Calculated properties

According to r2SCAN, tetragonal Ca-Pd-Bi compound CaPd6Bi [P4/mmm, No. 123] has a unit cell volume of 136.4 Å³ and a number of atoms in the cell of 8.
According to PBE, triclinic MgZnGeSiN4 [P1, No. 1] has a unit-cell volume of 180.5 Å³ and a number of atoms in the cell of 16.
According to MACE-MPA-0 (machine-learned potential), orthorhombic Al3Ga2P3Se3 [Pmm2, No. 25] has a unit cell volume (11 atoms) of 252.0 Å³.
At the r2SCAN level, trigonal cadmium scandium plutonium oxide CdScPuO6 [P-31c, No. 163] shows a unit cell volume (18 atoms) of 241.4 Å³ and a volume per atom of 13.41 Å³.
According to r2SCAN, marcasite-type FeSe2 [Pnnm, No. 58] has a cell volume (Z = 2) of 98.67 Å³ and a volume per atom of 16.44 Å³.
According to PBE0, tetragonal thallium aluminum fluoride TlAlF6 [P4122, No. 91] has a cell volume of 600.3 Å³ and a number of formula units Z of 4.
According to r2SCAN, hexagonal scandium magnesium carbide Sc2MgC [P63/mmc, No. 194] has a volume of the unit cell of 155.1 Å³ and a number of formula units Z of 2.
According to PBE+D3(BJ), monoclinic In4Ga2NAs5 [C2, No. 5] has a unit cell volume of 581.5 Å³ and a number of atoms in the cell of 24.
According to BLYP, LiInO2 [I41/amd] has a unit cell volume (16 atoms) of 194.2 Å³.
According to r2SCAN+rVV10, rhombohedral calcium nitride Ca7N [R-3m, No. 166] has a unit-cell volume (hexagonal axes, Z = 3) of 825.6 Å³.
At the PET-OMat-S (machine-learned potential) level, Hf2Nb3C2N3 [C2/m] shows a conventional cell volume of 231.7 Å³ and a number of formula units Z of 2.
According to MACE-MPA-0+D3(BJ) (machine-learned potential), rhombohedral gallium aluminum oxide GaAlO3 [R32, No. 155] has a unit-cell volume (hexagonal axes) of 275.2 Å³, a number of atoms in the cell of 30 and a volume per atom of 9.174 Å³.
According to LDA, rhombohedral calcium nitride Ca2N [R-3m, No. 166] has a conventional cell volume (hexagonal axes) of 197.3 Å³, a number of atoms in the cell of 9 and a volume per atom of 21.92 Å³.
At the AM05 level, TaNi [P4/mmm] shows a cell volume of 27.44 Å³ and a number of formula units Z of 1.
At the PET-MAD-S 1.6 (machine-learned potential) level, hexagonal tantalum tungsten molybdenum nitride TaW4MoN6 [P-6m2, No. 187] shows a cell volume (12 atoms) of 122.8 Å³ and a volume per atom of 10.23 Å³.
According to PBEsol, ZrSnO4 [C2/c] has a volume of the unit cell of 273.3 Å³, a number of formula units Z of 4 and a volume per atom of 11.39 Å³.